Computed values

## suredaite (PbSnS3)
HSE06 with spin–orbit coupling results
undoped Seebeck coefficient (900 K): -128 μV/K

## tetragonal AgGaTe2 (space group I-42d)
HSE06 with spin–orbit coupling results
undoped Seebeck coefficient (600 K): -535 μV/K
undoped Seebeck coefficient (900 K): -343 μV/K

## rhombohedral Cu3NbTe3S (space group R3m)
r2SCAN with spin–orbit coupling results
remark: The undoped crystal's own electrons and holes change the coefficient by 10 μV/K or more up to 10¹⁸ per cm³ at 900 K, and the second set's often at heavier doping and lower temperature too. Those values hang on the gap, and on giving electrons and holes the same relaxation time. r2SCAN usually makes a gap too narrow. HSE06 gives these bands a gap of 1.39 eV
undoped Seebeck coefficient (a, 600 K): 357 μV/K
undoped Seebeck coefficient (a, 900 K): 245 μV/K
undoped Seebeck coefficient (c, 600 K): 218 μV/K
undoped Seebeck coefficient (c, 900 K): 209 μV/K

## delafossite CuGaO2 (space group R-3m)
r2SCAN with spin–orbit coupling results
remark: The undoped crystal's own electrons and holes change the coefficient by 10 μV/K or more up to 10¹⁸ per cm³ at 900 K, and the second set's often at heavier doping and lower temperature too. Those values hang on the gap, and on giving electrons and holes the same relaxation time. r2SCAN usually makes a gap too narrow. HSE06 gives these bands a gap of 2.43 eV
undoped Seebeck coefficient (900 K): -382 μV/K